Simulation summary

DFT (PBE) run on tetragonal Ni3PtCo3Fe (P-4m2) (remark: another spin order may be lower) finished: net moment = 10.21 μB/formula unit
r2SCAN meta-GGA run on CrTiCl5 (Immm) (remark: another spin order may be lower) finished: total spin moment = 5.00 μB per formula unit
r2SCAN+rVV10 run on Zr3TiO8 (P21) finished: magnetic moment = 0.00 μB/formula unit
HSE06 hybrid DFT run on tetragonal InPt2U (I4/mmm) finished: total magnetic moment = 0.00 μB per formula unit
r2SCAN meta-GGA run on CuCrHfS4 (P21/m) finished: net moment = 2.89 μB per formula unit
DFT (PBE) run on Cs5GdS4 (P21212) finished: magnetic moment = 7.0 μB/formula unit
DFT (PBEsol) run on monoclinic Pt4Co2Fe3 (C2/m) finished: total magnetic moment = 13.43 μB per formula unit
DFT (PBE) run on tetragonal Al2BeSi2 (I-42d) finished: net moment per formula unit = 0.00 μB
r2SCAN meta-GGA run on NaW3O8 (Pmma) finished: net magnetic moment = 0.00 μB per formula unit
DFT (PBEsol) run on MgMn2Sn2O5 (Cm) (remark: not the ground state) finished: magnetic moment = 9.71 μB/formula unit
OFR2 run on rhombohedral Hf2CN (R-3m) finished: total magnetic moment = 0.00 μB per formula unit
DFT (PBE) run on orthorhombic PtSr2 (Pnnm) finished: net magnetic moment per formula unit = 0.00 μB
optB86b-vdW run on MgZn2As2 (P-3m1) finished: magnetic moment = 0.00 μB per formula unit
DFT (PBEsol) run on tetragonal IrOs4WSc2B2 (P4/mbm) finished: total magnetic moment = 0.00 μB/formula unit
r2SCAN meta-GGA run on trigonal Cr2SrSb2 (P-3m1) (remark: another spin order may be lower) finished: total spin moment = 8.0 μB/formula unit
r2SCAN meta-GGA run on tetragonal InPO4 (indium phosphate) (I41/a) finished: magnetic moment = 0.00 μB per formula unit
r2SCAN meta-GGA run on orthorhombic Pt2PdMnO6 (Cmmm) finished: net moment = 0.00 μB per formula unit
HSE06 hybrid DFT run on LaTaO4 (Cmc21) finished: magnetic moment per formula unit = 0.00 μB
r2SCAN meta-GGA run on orthorhombic NiLuGe2 (Cmcm) finished: net moment per formula unit = 0.00 μB
DSH run on monoclinic VSrI4 (P2/m) (remark: another spin order may be lower) finished: total spin moment per formula unit = 3.0 μB
HSE06 hybrid DFT run on orthorhombic lanthanum gallate (Pnma) finished: magnetic moment = 0.00 μB per formula unit
DFT-LDA run on A15 SnV3 finished: net moment = 0.00 μB/formula unit
DFT (PBEsol) run on L12 FePd3 (Pm-3m) finished: magnetic moment = 4.36 μB per formula unit
r2SCAN+rVV10 run on trigonal ZrSeS (P-3m1) finished: magnetic moment = 0.00 μB per formula unit